Computed values

MAX-phase CGeV2 by r2SCAN+D3 -> magnetic moment 0.00 μB/formula unit
Hf3NZr in #8 by r²SCAN -> total spin moment 0.00 μB/formula unit
SeTeV in #10 by rVV10 (remark: another spin order may be lower) -> total magnetic moment 0.82 μB per formula unit
BiMn3Cr4O12 in Im-3 by r2SCAN+U (remark: the magnetic order is undecided) -> net moment 24.0 μB/formula unit
Ca4ZrN4 in P-1 by r²SCAN -> magnetic moment 0.00 μB/formula unit
CuP2TeO8 in P21/m by r²SCAN -> total spin moment 0.00 μB per formula unit
GaSc5Zn in #160 by r²SCAN -> magnetic moment per formula unit 0.00 μB
MnN3Th2 in #71 by GGA-PBEsol -> net moment 0.00 μB/formula unit
AgF4Li2 in #14 by r²SCAN (remark: the magnetic order is undecided) -> magnetic moment per formula unit 1.00 μB
UPt2Al3 in P6/mmm by GGA-PBEsol (remark: not the ground state) -> magnetic moment 1.78 μB/formula unit
O6Pb2RuY in #12 by r²SCAN -> magnetic moment per formula unit 0.00 μB
Ni8Zr9 in #71 by r²SCAN -> total spin moment 0.00 μB per formula unit
GeIrV in #62 by r²SCAN -> total magnetic moment per formula unit 0.00 μB
CsCuNpS3 in Cmcm by r2SCAN+rVV10 -> net magnetic moment 3.0 μB per formula unit
AsBaMn2O6 in #8 by r²SCAN -> total spin moment 0.00 μB/formula unit
ScHf5N3 in C2/m by r²SCAN -> net magnetic moment 0.00 μB/formula unit
SSe2 in #5 by r²SCAN -> total magnetic moment 0.00 μB per formula unit
B2Mn2Y in #15 by r²SCAN -> net moment 5.2 μB per formula unit
GdN7Si4Sr in #186 by r²SCAN -> net moment per formula unit 7.00 μB
ErNaO2 in #141 by HISS (remark: another spin order may be lower) -> total magnetic moment per formula unit 3.0 μB
B2 ErZn by GGA-PBE (remark: another spin order may be lower) -> total magnetic moment per formula unit 2.37 μB
As2Co2Sr in #139 by GGA-PBE (remark: other calculations of this phase find no net moment) -> net magnetic moment per formula unit 1.01 μB
RbBa3Ge4 in Pmm2 by r²SCAN -> magnetic moment per formula unit 0.00 μB
SnTe4ThTl2 in #12 by r2SCAN+rVV10 -> total spin moment 0.00 μB/formula unit